Calculated properties

compound; space group; functional; remark; result
LiC3O3N3H3Cl; R3m; hybrid DFT (HSE06); -; calculated band gap Eg 6.4 eV
Sr3P2F; C2/c; r²SCAN+rVV10; -; "DOS effective mass md* of the conduction band 3.2 m_e; effective DOS Nc (T = 300 K) 1.4e+20 cm⁻³; energy offset of the second conduction band from the first 0.28 eV; effective hole mass 2.7 m_e; hole density-of-states effective mass 3.7 m_e; effective valence band density of states (300 K) 1.8e+20 cm⁻³"
Sc2TaN3; P63/mmc; DFT (r2SCAN); -; K0 266 GPa
Y2Mg3Ag4; P-3m1; DFT (r2SCAN); metallic, and in good metals electrons carry most of the heat; "Pugh ratio (K/G) 4.34; longitudinal wave velocity 3.78 km s⁻¹; transverse acoustic velocity 1.59 km s⁻¹; average speed of sound 1.80 km s⁻¹; TD 193 K; glass limit of κ_lat 0.50 W/(m·K)"
Y5Cr2C7; Cmmm; DFT (r2SCAN); -; "elastic modulus c11 293 GPa; elastic modulus c12 52.2 GPa; elastic modulus c13 29.4 GPa; elastic modulus c22 241 GPa; elastic modulus c23 90.3 GPa; elastic modulus c33 226 GPa"
ordered Hf0.875Zr0.125O2; P1; DFT (r2SCAN); signs depend on the cell's orientation; "linear electro-optic coefficient r42 -0.08 pm/V; linear electro-optic coefficient r63 -0.06 pm/V; linear electro-optic coefficient r41 -0.05 pm/V; linear electro-optic coefficient r52 -0.04 pm/V; linear electro-optic coefficient r13 0.03 pm/V; linear electro-optic coefficient r51 0.02 pm/V"
Cs2Be2F7; C2/m; DFT (r2SCAN); -; "nearest-neighbour Be–F distance 1.50 Å; nearest-neighbour Cs–F distance 3.06 Å"
BiSc3(BO3)4; R32; DFT (r2SCAN); -; ΔHf -3.0 eV per atom